DFT results

* zinc-blende gallium antimonide (F-43m): r²SCAN volume of the conventional unit cell 230.8 Å³, number of formula units Z 4
* TiRhPtCu (P-1): HSE volume of the conventional unit cell 54.98 Å³, number of formula units Z 1
* Ag4 P10 Pb1 (R3m): r²SCAN volume of the conventional unit cell (hexagonal axes, 45 atoms) 955.4 Å³
* cadmium antimonide (Pbca): PBE0 volume of the conventional unit cell (16 atoms) 468.8 Å³, volume per atom 29.30 Å³
* Rh1 Ti2 (I4/mmm): MS-B86bl volume of the conventional unit cell (Z = 2) 91.88 Å³
* PbMg4Te2Se3 (Cm): HSE volume of the conventional unit cell (20 atoms) 623.7 Å³
* As2 Cu2 Pb1 (I-42d): PBEsol+D3 volume of the conventional unit cell 416.8 Å³, number of formula units Z 4
* Hf5 S1 Se8 Te1 (Cm): r2SCAN+D3(BJ) volume of the conventional unit cell (30 atoms) 771.0 Å³
* Ag1 La1 O1 Se1 (P4/nmm): r2SCAN+D3(BJ) volume of the conventional unit cell (8 atoms) 157.4 Å³
* CsTlMgSe2 (I-4m2): HSEsol volume of the conventional unit cell 332.3 Å³, number of atoms in the cell 10
* BaSrZn2Cl8 (I-4): PET-OMat-S (machine-learned potential) volume of the conventional unit cell 665.6 Å³, number of formula units Z 2, volume per atom 27.73 Å³
* Hf1 Ni3 Ti1 W1 (R3m): HSE volume of the conventional unit cell (hexagonal axes) 254.2 Å³, number of atoms in the cell 18
* Al3 Mg3 Rh1 Si2 (P-62m): GGA-PBEsol volume of the conventional unit cell 151.8 Å³, number of atoms in the cell 9, volume per atom 16.86 Å³
* Ta1 W4 (R-3m): r²SCAN volume of the conventional unit cell (hexagonal axes) 243.5 Å³, number of formula units Z 3, volume per atom 16.23 Å³
* Ga3Al2AsBi4 (Imm2): PET-OMat-S (machine-learned potential) volume of the conventional unit cell 630.5 Å³, number of formula units Z 2
* Ge3 N8 Sn3 (P-6): SevenNet-0 (machine-learned potential) volume of the conventional unit cell 208.7 Å³, number of formula units Z 1
* CoBTe3 (C2/m): r2SCAN+rVV10 volume of the conventional unit cell (Z = 12) 1327 Å³, volume per atom 22.11 Å³
* dhcp Co (P63/mmc): EAM (force field) volume of the conventional unit cell (4 atoms) 44.92 Å³
* Li1 Mn2 O3 (C2/m): r2SCAN+U volume of the conventional unit cell (12 atoms) 115.6 Å³
* cubic perovskite cesium calcium fluoride (Pm-3m): WC volume of the conventional unit cell 89.21 Å³, number of formula units Z 1, volume per atom 17.84 Å³
* Cd1 Li2 Si1 Te4 (I-42m): PET-OMAD-S+D3(BJ) (machine-learned potential) volume of the conventional unit cell 451.2 Å³, number of atoms in the cell 16, volume per atom 28.20 Å³
* Cu2 Eu3 N1 P2 (R-3m): r²SCAN volume of the conventional unit cell (hexagonal axes) 451.2 Å³, number of formula units Z 3
* Cd1 O4 Sn3 (I4mm): MACE-MPA-0+D3(BJ) (machine-learned potential) volume of the conventional unit cell (16 atoms) 286.9 Å³, volume per atom 17.93 Å³
* Ca1 Ni3 (R-3m): HSE (remark: doubtful: the cells may be in different spin or electronic states, so their differences needn't come from the stated change) volume of the conventional unit cell (hexagonal axes, 12 atoms) 198.1 Å³